Within r²SCAN, InSb4F13 [I-4] is found to have an energy above hull of 44 meV/atom, a cohesive energy of 3.75 eV/atom, a density of 4.72 g/cm³ and a formation energy with spin-orbit coupling of -2.406 eV/atom.

Within r²SCAN, Ni6SiAs [P4/mmm] is found to have a field gradient Vzz (Si) of -0.56 ×10²¹ V/m², a field gradient's asymmetry (Si) of 0.00, a field gradient Vzz (As) of 2.71 ×10²¹ V/m², a field gradient's asymmetry (As) of 0.00, a quadrupole coupling size (As) of 20.4 MHz and a highest NQR line (As) of 10.2 MHz.

Within r2SCAN+rVV10, a (1 1 -1) slab of Cu2CdSnTe3S [Cm] (outermost layer Cu, subsurface Te, from the bulk band edges) is found to have a surface ionization energy of 5.2 eV.

Within HISS, a sheet of UO2F2 [R-3m] (1 layer) is found to have a calculated band gap of 6.5 eV.

Within r2SCAN+rVV10, silver astatide [F-43m] is found to have an energy above hull of 60 meV/atom, a density of 7.03 g/cm³ and a formation energy with spin-orbit coupling of 0.002 eV/atom.

A (11-20) slab of CsLaTe2 [R3m] (9.3 Å thick film) was studied in SG4, where its calculated smallest direct gap equals 1.815 eV.

Within r²SCAN, CaPd2Al10 [Cmcm] is found to have a quadrupole coupling size (Pd) of 22.6 MHz and a highest NQR line (Pd) of 6.09 MHz.

MnAu2Ag6 [P-1] (under uniaxial strain of +1% in the [100] direction) was studied in WC, where its density of states within about 0.2 eV of the Fermi level equals 0.348 states/eV per atom, its spin polarisation near the Fermi level equals -19.93 % and its largest spin moment on one atom equals 4.029 μB.

Ti6C2O2N [C2/m] was studied in r²SCAN, where its states at the Fermi level per eV per atom of its element (Ti 3d) equals 0.77, its states at the Fermi level per eV per atom of its element (C 2p) equals 0.069, its states at the Fermi level per eV per atom of its element (O 2p) equals 0.069 and its states at the Fermi level per eV per atom of its element (N 2p) equals 0.078.

Within r2SCAN+U, MgMn4Si8O22 [P1] is found to have a calculated least direct gap slope with log volume of 1.66 eV, a log moment slope with log volume of 0.10 and a hydrostatic bulk modulus of 71.5 GPa.

Within r2SCAN+SOC, p-type conduction in BaNb2O4 [Pbcm] (remark: The undoped crystal's own electrons and holes change the coefficient by 10 μV/K or more up to 10¹⁸ per cm³ at 900 K, and the second set's often at heavier doping and lower temperature too. Those values hang on the gap, and on giving electrons and holes the same relaxation time. r2SCAN usually makes a gap too narrow) is found to have a Seebeck coefficient at 300 K (doping 1e+18 per cm³) of 422 μV/K, a Seebeck coefficient at 300 K (doping 1e+19 per cm³) of 230 μV/K, a Seebeck coefficient at 300 K (doping 1e+20 per cm³) of 82 μV/K and a Seebeck coefficient at 300 K (doping 1e+21 per cm³) of 25 μV/K.

A (1 0 0) slab of orthorhombic beryllium silicon nitride [Pna21] (outermost layer BeSiN2, subsurface BeSiN2, from the bulk band edges) was studied in HSE, where its surface electron affinity equals 0.9 eV.

Within r2SCAN+D3(BJ), Ga4Al4Se7S [P3m1] is found to have a formation energy of -0.8 eV per atom.

Within r2SCAN+SOC, a (0 0 1) slab of Ti2Nb [I4/mmm] (4.4 Å thick film) is found to have a work function of 3.3 eV.

Within r2SCAN+rVV10 shifted to the HSE06 gap, Li2SrHfCl8 [P-1] is found to have an onset of direct absorption at 1 per μm of 5.24 eV, a calculated onset above band gap of 0.28 eV, an onset of direct absorption at 10 per μm of 5.61 eV, a direct absorption at 589 nm of 0.00 per μm and an efficiency of an ideal solar cell 0.5 μm thick by direct absorption of 0.0 %.

Within GGA-PBEsol, RbKZn2Bi2 [P-3m1] is found to have a lowest optical phonon at the zone centre (negative if imaginary) of 32.35 cm⁻¹.

Within r²SCAN, YNbN2 [P63/mmc] is found to have a hydrostatic bulk modulus of 245 GPa.

Within HSE, ZnPtTaO6 [P42nm] is found to have a sizes of the largest moments within atomic spheres (Pt) of 0.33 μB and a sizes of the largest moments within atomic spheres (O) of 0.14 μB.

An interstitial hydrogen atom in ringwoodite (magnesium orthosilicate) was studied in HSE, where its transition level above valence band (+1/-1) equals 4.93 eV and its transition level below conduction band (+1/-1) equals 2.06 eV.

Within r²SCAN, a (0 1 0) slab of La4Pt2Bi [Cmcm] (outermost layer half a plane of La, subsurface La) is found to have a work function of 2.7 eV.

VMnFeSi [F-43m] was studied in r²SCAN, where its interband onset equals 0.86 eV, its sunlight absorbed by an opaque piece equals 40 %, its daylight through a 10 nm film equals 7 % and its mean interband ε2 from 800 to 2500 nm equals 5.9.

Cs3AlTe3 [P21/c] was studied in r2SCAN+rVV10, where its energy above hull equals 0.0 meV/atom, its cohesive energy equals 3.12 eV/atom, its density equals 4.33 g/cm³ and its formation energy with spin-orbit coupling equals -1.172 eV/atom.

CuAu-ordered GaAlN2 [P-4m2] was studied in HSE, where its calculated band gap equals 4.2 eV.

Within r²SCAN, Sr8CdMn3Ge8O4S24 [I-4] is found to have a bulk modulus of 46 GPa.